- orthorhombic TaMoSi2 (Pmm2): r²SCAN+rVV10 lowest optical phonon at the zone centre (negative if imaginary) 107.5 cm⁻¹
- NiAu8 (I4/mmm): PET-OMat-S (machine-learned potential) volume 17 Å³ per atom
- monoclinic Cd2Si2As3P (C2): r2SCAN lattice thermal conductivity in its best direction at 300 K by the Boltzmann equation in r2SCAN 9.13 W/(m K)
- YIrPdGe2 (I-4m2): r2SCAN colour CIELAB (L*) 76, colour CIELAB (a*) -3, colour CIELAB (b*) 8, colour CIELAB (C*) 9
- trigonal BaRhSbO6 (P312), 300 K: r2SCAN frequency below which heat is carried (50%) 59 cm-1, frequency below which heat is carried (90%) 173 cm-1
- VGe2 (P6222), (0001) surface, ending in VGe2 over VGe2: r2SCAN outer atoms move out from slab middle (V) -0.11 Å, outer atoms move out from slab middle (Ge) 0.14 Å
- rhombohedral CaMg2Pd2Sn2 (R-3m): r2SCAN reflectance (450 nm) 28 %, reflectance (550 nm) 37 %, reflectance (633 nm) 63 %, reflectance (650 nm) 65 %
- tetragonal CaMg6VO8 (P4/mmm), 600 K: r²SCAN+U median free path (heat carriers) 41 nm, median speed (heat carriers) 5.3 km/s, median lifetime (heat carriers) 7.9 ps